Simulation summary

When CaInF6 [Fm-3m] is calculated with DFT-r2SCAN (remark: without LO-TO splitting), the top zone-centre optical mode is 540 cm-1. We ran DFT-r2SCAN on Zn5Zr4Ca [No. 123] and found that its K0 is 91 GPa. We ran r²SCAN+rVV10 on C15H11F3N2O2Pd [No. 9] and found that its per-atom electron population of the occupied N(2p) states is 3.6, its normalized first moment of the occupied N 2p projected density of states about the VBM is -5.22 eV, its per-atom electron population of the occupied H(1s) states is 0.7, its normalized first moment of the occupied H 1s projected density of states about the VBM is -6.06 eV, its per-atom electron population of the occupied Pd(4d) states is 8.7 and its normalized first moment of the occupied Pd 4d projected density of states about the VBM is -1.69 eV. When BeMgSi2As4 [No. 82] is calculated with DFT-r2SCAN, the cv at 298 K is 0.440 J g⁻¹ K⁻¹. We ran GW (G₀W₀@r²SCAN) on ZrHf7O16 [No. 119] and found that its calculated band gap is 6.7 eV. When Pt5MgSi [No. 123] is calculated with Eliashberg theory (on r²SCAN's linear response, with PBEsol's spin-orbit correction), the γ (r2SCAN, with SOC correction if any) is 12.62 mJ/(mol K²), the anisotropic Migdal–Eliashberg critical temperature Tc (r²SCAN, SOC-corrected where applicable) is 0.0 K, the λ is 0.34, the Tc (isotropic Migdal–Eliashberg) is 0.0 K, the λep⟨(ħω)²⟩ in r²SCAN, including any correction for spin–orbit coupling is 88 meV² and the r2SCAN logarithmically averaged phonon energy ħω_log, with the spin-orbit coupling correction if any is 12.4 meV. When NbNiCuIn [F-43m] is calculated with DFT-r2SCAN, the modulus of elasticity in shear is 54.7 GPa, the modulus of elasticity is 148 GPa, the Poisson ratio (ν) is 0.35, the volumetric mass density is 9.22 g/cm³, the B is 169 GPa and the elastic anisotropy (universal index) is 1.7. When hole-type charge carriers in columbite-type V2MgO6 is calculated with r²SCAN+SOC, the peak relaxation-time-normalized power factor at 300 K is 9.5 ×10¹⁰ W/(m K² s), the peak relaxation-time-normalized power factor at 600 K is 17 ×10¹⁰ W/(m K² s) and the peak relaxation-time-normalized power factor at 900 K is 19 ×10¹⁰ W/(m K² s).